Computed values

At the r²SCAN level, Ni<sub>2</sub>CuAl in I4/mmm shows an electric field gradient V<sub>zz</sub> at Ni of 2.51 ×10²¹ V/m², a nickel electric field gradient (EFG) asymmetry parameter of 0.00, a size of the Ni NMR quadrupolar coupling C<sub>Q</sub> of 9.82 MHz, a highest pure quadrupole resonance frequency of nickel of 4.91 MHz, an electric field gradient V<sub>zz</sub> at Cu of -1.68 ×10²¹ V/m² and a copper electric field gradient (EFG) asymmetry parameter of 0.00.

According to r²SCAN, BaAcAg<sub>4</sub> in P6/mmm has an electric field gradient V<sub>zz</sub> at Ba of -1.98 ×10²¹ V/m², a barium electric field gradient (EFG) asymmetry parameter of 0.00, a size of the Ba NMR quadrupolar coupling C<sub>Q</sub> of 11.3 MHz, a highest pure quadrupole resonance frequency of barium of 5.65 MHz, an electric field gradient V<sub>zz</sub> at Ac of 12.5 ×10²¹ V/m² and an actinium electric field gradient (EFG) asymmetry parameter of 0.00.